compound  space group  system  method  remark  result
CuSnSbSe<sub>3</sub>  P2<sub>1</sub>/m  -  r2SCAN with spin–orbit coupling  The undoped crystal's own electrons and holes change the coefficient by 10 μV/K or more up to 10¹⁹ per cm³ at 600 K and up to 10²⁰ at 900 K, and the second set's often at heavier doping and lower temperature too. Those values, of which some even have their sign reversed, hang on the gap, and on giving electrons and holes the same relaxation time. r2SCAN usually makes a gap too narrow. HSE06 gives these bands a gap of 0.66 eV  ratio of electrical conductivity to relaxation time at 300 K without doping 0.0015 ×10¹⁸ per Ω m s; ratio of electrical conductivity to relaxation time at 600 K without doping 0.27 ×10¹⁸ per Ω m s; ratio of electrical conductivity to relaxation time at 900 K without doping 1.8 ×10¹⁸ per Ω m s
TaAgCo<sub>4</sub>  F-43m  -  GGA-PBEsol  -  formation energy -0.03 eV atom⁻¹
BaCa2P2  P-3m1  (0001) surface, ending in Ca over P, from the bulk band edges  HSE06  -  surface ionization energy 3.31 eV
K<sub>2</sub>LaPuS<sub>4</sub>  P2/m  -  r2SCAN+rVV10  -  mean Bader atomic volume of potassium 21.2 Å3; mean Bader atomic volume of lanthanum 21.3 Å3; mean Bader atomic volume of plutonium 21.0 Å3; mean Bader atomic volume of sulfur 34.3 Å3